Simulation summary

| crystal | symmetry | functional | remark | result |
|---|---|---|---|---|
| monoclinic bismuth niobium selenide (BiNbSe4) | P21/c, #14 | r2SCAN+rVV10 | - | calculated density 6.36 g cm⁻³; decomposition energy (negative if stable) 67 meV/atom; cohesive energy (E_coh) 3.99 eV per atom |
| WC-type ZrTe (10-10)/antiferroelectric PbZrO3 (001) stack | - | r2SCAN+rVV10 with HSE06 band edges | this method failed a lab check: a barrier's change between two metals on one substrate | Schottky barrier Φ_n 2.30 eV; Schottky barrier Φ_p 1.24 eV |